formula & space group & method & result \\
\hline
CaTlInBr$_4$ & Cm & r2SCAN+rVV10 & cell volume 461.8 Å³; number of formula units Z 2 \\
SrMg$_5$Sn$_2$O & Cm & SevenNet-l3i5 (machine-learned potential) & unit cell volume 386.3 Å³; number of formula units Z 2 \\